Compound  Space group  Case  Functional  Result
Ba5P4  Cmce, #64  -  r2SCAN+rVV10  crystallographic density Dx 4.63 g/cc; E_hull (compound itself excluded from the hull) -19 meV per atom; cohesive energy 4.10 eV/atom
CuSnO2  P4mm  sheet, 1 layer  PBE+D3(BJ)  cleavage energy Ecl 0.36 J m-2
LiTlHgTe2  I-4m2  -  r2SCAN+rVV10  E_form -0.51 eV/atom
ThGeO4  P-43m, #215  -  DFT (r2SCAN)  static dielectric constant ε0 24.6